First-principles data

r²SCAN+U gives triclinic V4Zn2O9 (No. 2) an elastic constant (C45) of 0.8 GPa, an elastic constant (C46) of 0.1 GPa and an elastic constant (C56) of 10.5 GPa.
r2SCAN predicts that SrSnO3 (C2/m) has an elastic constant (C44) of 71.1 GPa, an elastic constant (C55) of 55.4 GPa, an elastic constant (C66) of 18.2 GPa, an elastic constant (C15) of -37.3 GPa, an elastic constant (C25) of 19.7 GPa and an elastic constant (C35) of 10.7 GPa.
r2SCAN gives Ba3SeO6 (R-3) an elastic constant (C15) of 5.9 GPa.
r2SCAN predicts that tetragonal Pt5ZrSb (No. 123) has an elastic constant (C11) of 258 GPa, an elastic constant (C12) of 175 GPa, an elastic constant (C13) of 148 GPa, an elastic constant (C33) of 269 GPa, an elastic constant (C44) of 38.0 GPa and an elastic constant (C66) of 108 GPa.
r²SCAN+rVV10 gives triclinic C10H12ClNO2 (No. 2) an elastic constant (C24) of -0.2 GPa, an elastic constant (C25) of 0.7 GPa, an elastic constant (C26) of 1.1 GPa, an elastic constant (C34) of -3.2 GPa, an elastic constant (C35) of -2.5 GPa and an elastic constant (C36) of -2.6 GPa.
r²SCAN+U predicts that triclinic TiFeO3 (No. 1) has an elastic constant (C11) of 316 GPa, an elastic constant (C12) of 168 GPa, an elastic constant (C13) of 122 GPa, an elastic constant (C22) of 310 GPa, an elastic constant (C23) of 118 GPa and an elastic constant (C33) of 251 GPa.
r2SCAN gives hexagonal Fe6ZrP4 (No. 187) an elastic constant (C11) of 300 GPa, an elastic constant (C12) of 67.2 GPa, an elastic constant (C13) of 80.8 GPa, an elastic constant (C33) of 312 GPa and an elastic constant (C44) of 112 GPa.
r²SCAN+U and HSE06 gives orthorhombic Mn2PO4Cl (No. 33) an elastic constant (C44) of 31.6 GPa, an elastic constant (C55) of 27.8 GPa and an elastic constant (C66) of 22.8 GPa.
r2SCAN gives monoclinic Pt2Ni2Mo (No. 12) an elastic constant (C11) of 404 GPa, an elastic constant (C12) of 226 GPa, an elastic constant (C13) of 173 GPa, an elastic constant (C22) of 358 GPa, an elastic constant (C23) of 221 GPa and an elastic constant (C33) of 391 GPa.
r2SCAN predicts that tetragonal RhCoGe (No. 129) has an elastic constant (C11) of 232 GPa, an elastic constant (C12) of 207 GPa, an elastic constant (C13) of 147 GPa, an elastic constant (C33) of 312 GPa, an elastic constant (C44) of 63.8 GPa and an elastic constant (C66) of 125 GPa.
r2SCAN gives beta-Zn2P2O7 (C2/m) (remark: elastically unstable) an elastic constant (C46) of -24.1 GPa.
r2SCAN predicts that CaCu2O3 (Cmmm) has an elastic constant (C44) of 15.5 GPa, an elastic constant (C55) of 20.4 GPa and an elastic constant (C66) of 124 GPa.
r2SCAN gives rhombohedral GaCu2RuSc4 (No. 166) an elastic constant (C11) of 175 GPa, an elastic constant (C12) of 79.8 GPa, an elastic constant (C13) of 61.0 GPa, an elastic constant (C33) of 190 GPa, an elastic constant (C44) of 48.5 GPa and an elastic constant (C14) of -10.0 GPa.
r2SCAN gives monoclinic ScAgCaSe3 (No. 11) an elastic constant (C11) of 67.7 GPa, an elastic constant (C12) of 28.9 GPa, an elastic constant (C13) of 52.9 GPa, an elastic constant (C22) of 115 GPa, an elastic constant (C23) of 41.6 GPa and an elastic constant (C33) of 64.9 GPa.
r2SCAN gives Tutton salt Cs2Zn(SO4)2·6H2O an elastic constant (C44) of 8.5 GPa, an elastic constant (C55) of 14.1 GPa, an elastic constant (C66) of 5.4 GPa, an elastic constant (C15) of -6.6 GPa, an elastic constant (C25) of 0.7 GPa and an elastic constant (C35) of -4.2 GPa.
r2SCAN gives tetragonal Fe2Ba2OS2F2 (No. 139) an elastic constant (C11) of 136 GPa, an elastic constant (C12) of 71.0 GPa, an elastic constant (C13) of 46.2 GPa, an elastic constant (C33) of 98.6 GPa, an elastic constant (C44) of 39.5 GPa and an elastic constant (C66) of 50.6 GPa.
r2SCAN predicts that tetragonal PdS has an elastic constant (C11) of 181 GPa, an elastic constant (C12) of 94.3 GPa, an elastic constant (C13) of 91.8 GPa, an elastic constant (C33) of 202 GPa, an elastic constant (C44) of 25.9 GPa and an elastic constant (C66) of 43.3 GPa.
r2SCAN gives trigonal InPd3Ti2 (No. 164) an elastic constant (C11) of 230 GPa, an elastic constant (C12) of 138 GPa, an elastic constant (C13) of 108 GPa, an elastic constant (C33) of 210 GPa, an elastic constant (C44) of 23.7 GPa and an elastic constant (C14) of 15.3 GPa.
r²SCAN+rVV10 predicts that rhombohedral ErCsS2 (No. 166) has an elastic constant (C11) of 92.4 GPa, an elastic constant (C12) of 24.9 GPa, an elastic constant (C13) of 27.8 GPa, an elastic constant (C33) of 101 GPa, an elastic constant (C44) of 29.4 GPa and an elastic constant (C14) of 11.2 GPa.
r2SCAN gives triclinic Ga3Ru2La2 (No. 2) an elastic constant (C44) of 45.0 GPa, an elastic constant (C55) of 67.5 GPa, an elastic constant (C66) of 14.5 GPa, an elastic constant (C14) of -0.3 GPa, an elastic constant (C15) of 4.5 GPa and an elastic constant (C16) of 8.1 GPa.
r²SCAN+U predicts that monoclinic SrFe2Se4O12 (No. 10) has an elastic constant (C46) of -2.4 GPa.
r²SCAN+rVV10 gives monoclinic MnNiTe4 (No. 10) an elastic constant (C44) of 28.6 GPa, an elastic constant (C55) of 13.6 GPa, an elastic constant (C66) of 10.5 GPa, an elastic constant (C15) of 2.7 GPa, an elastic constant (C25) of -10.3 GPa and an elastic constant (C35) of 10.6 GPa.
r2SCAN gives tetragonal SnAuAg2 (No. 119) an elastic constant (C11) of 117 GPa, an elastic constant (C12) of 67.4 GPa, an elastic constant (C13) of 94.2 GPa, an elastic constant (C33) of 119 GPa, an elastic constant (C44) of 36.2 GPa and an elastic constant (C66) of 10.9 GPa.
r2SCAN gives L12 In3Tm an elastic constant (C11) of 94.1 GPa, an elastic constant (C12) of 47.0 GPa and an elastic constant (C44) of 27.2 GPa.
r2SCAN predicts that orthorhombic ZnNa2SiO4 (No. 33) has an elastic constant (C44) of 54.2 GPa, an elastic constant (C55) of 51.2 GPa and an elastic constant (C66) of 20.7 GPa.
r2SCAN gives monoclinic Al2Fe3Nb (No. 12) an elastic constant (C11) of 271 GPa, an elastic constant (C12) of 56.5 GPa, an elastic constant (C13) of 69.4 GPa, an elastic constant (C22) of 294 GPa, an elastic constant (C23) of 38.3 GPa and an elastic constant (C33) of 226 GPa.
r²SCAN+rVV10 predicts that CaCuBi (P63/mmc) has an elastic constant (C11) of 133 GPa, an elastic constant (C12) of 49.6 GPa, an elastic constant (C13) of 23.5 GPa, an elastic constant (C33) of 61.5 GPa and an elastic constant (C44) of 28.8 GPa.
r2SCAN gives tetragonal Ni12Mn3Ta (No. 123) an elastic constant (C11) of 285 GPa, an elastic constant (C12) of 156 GPa, an elastic constant (C13) of 154 GPa, an elastic constant (C33) of 267 GPa, an elastic constant (C44) of 136 GPa and an elastic constant (C66) of 140 GPa.
r2SCAN gives monoclinic Pd3NiTi2HfAs4 (No. 6) an elastic constant (C46) of -0.9 GPa.
r2SCAN gives monoclinic FeMn3B4 (No. 6) an elastic constant (C44) of 219 GPa, an elastic constant (C55) of 183 GPa, an elastic constant (C66) of 222 GPa, an elastic constant (C15) of -3.7 GPa, an elastic constant (C25) of 1.1 GPa and an elastic constant (C35) of -5.2 GPa.
r2SCAN gives tetragonal Ir9Ta2Sc (No. 123) an elastic constant (C11) of 500 GPa, an elastic constant (C12) of 227 GPa, an elastic constant (C13) of 225 GPa, an elastic constant (C33) of 490 GPa, an elastic constant (C44) of 239 GPa and an elastic constant (C66) of 247 GPa.
r2SCAN gives tetragonal Mn3Ta2Zr (No. 123) an elastic constant (C11) of 410 GPa, an elastic constant (C12) of 111 GPa, an elastic constant (C13) of 110 GPa, an elastic constant (C33) of 398 GPa, an elastic constant (C44) of 69.6 GPa and an elastic constant (C66) of 73.5 GPa.